Simulation summary

Q: What does HSE give for a neutral W vacancy (next to 3 Mo, 4 Ta and 7 W) in Ta2W4Mo [R-3m] (28-atom cell, from the pure elements) (remark: doubtful: it includes the strain energy of another functional's geometry)?
A: The formation energy is 4.40 eV.

Task: estimate the r²SCAN result for a neutral Te vacancy defect in orthorhombic Sc2GaTe [No. 63] (in the tellurium-rich limit).
Answer: formation energy 3.63 eV